Crystal	Symmetry	System	Functional	Remark	Result
Cu₂ZrP₂(0001) slab	P-3m1, #164	top layer Cu, then P	DFT (r2SCAN)	-	surface energy per unit area 0.7 J/m²
UPu4O10	I4/m	-	hybrid DFT (HSE06)	-	calculated direct gap E_g^dir 0.68 eV
OsFe₂Sr₃O₉	P-3m1, #164	-	hybrid DFT (HSE06)	-	largest sphere-integrated Fe moment magnitude 3.89 μ_B; largest sphere-integrated Os moment magnitude 0.86 μ_B
RhPtScMg	F-43m, #216	-	DFT-PBEsol	-	ΔH_f -0.9 eV atom⁻¹
Sn₄AuBa	Cmcm, #63	-	DFT (r2SCAN)	-	DOS at the Fermi level 0.47 per eV per atom
Ga₄SiO₈	C2/m, #12	-	hybrid DFT (HSE06)	-	calculated band-gap energy 4.6 eV
Rb₄Te₃Se	Pm, #6	-	hybrid DFT (HSE06)	-	length of lattice vector a 5.963 Å; cell parameter along the b axis 4.823 Å; cell parameter along the c axis 11.05 Å; calculated density 4.198 g/cm3; mean NN distance 3.163 Å; β (conventional cell) 90.87 °
La₆Si₂SbTe₃	C2/m, #12	-	r2SCAN+rVV10	-	average QTAIM atomic volume of La 24.4 Å3; average QTAIM atomic volume of Si 38.2 Å3; average QTAIM atomic volume of Sb 42.9 Å3; average QTAIM atomic volume of Te 43.7 Å3
tantalum nickel sulfide	Cmcm, #63	-	r2SCAN with spin–orbit coupling	The undoped crystal's own electrons and holes change the coefficient by 10 μV/K or more up to 10²⁰ per cm³ at 300 K, up to 10²⁰ at 600 K and up to 10²¹ at 900 K, and the second set's often at heavier doping and lower temperature too. Those values, of which some even have their sign reversed, hang on the gap, and on giving electrons and holes the same relaxation time. r2SCAN usually makes a gap too narrow. HSE06 gives these bands a gap of 0.46 eV	intrinsic σ/τ along the a axis at room temperature 14 ×10¹⁸ per Ω m s; intrinsic σ/τ along the a axis at 600 K 29 ×10¹⁸ per Ω m s; intrinsic σ/τ along the a axis at 900 K 41 ×10¹⁸ per Ω m s; intrinsic b-axis conductivity per unit relaxation time (σ_b/τ) at room temperature 0.16 ×10¹⁸ per Ω m s; intrinsic b-axis conductivity per unit relaxation time (σ_b/τ) at T = 600 K 0.29 ×10¹⁸ per Ω m s; intrinsic b-axis conductivity per unit relaxation time (σ_b/τ) at T = 900 K 0.44 ×10¹⁸ per Ω m s
La6Sn2NO	Fm-3m	Al substituting for Sn, 1 in 8	PET-OMat-S (machine-learned potential)	-	ΔE_sub 1.1 eV
Zn₂P₂S₇	C2, #5	-	DFT (r2SCAN)	signs depend on the cell's orientation	linear electrooptic coefficient r12 (electronic only) 2.80 pm/V; linear electrooptic coefficient r61 (electronic only) 2.98 pm/V; linear electrooptic coefficient r32 (electronic only) -1.98 pm/V; linear electrooptic coefficient r43 (electronic only) -2.24 pm/V; linear electrooptic coefficient r63 (electronic only) -0.89 pm/V; linear electrooptic coefficient r22 (electronic only) 0.34 pm/V
FeMg₂Sc₂	I4/mmm, #139	-	DFT (r2SCAN)	-	450 nm reflectance 57 %; 550 nm reflectance 59 %; 633 nm reflectance 63 %; 650 nm reflectance 63 %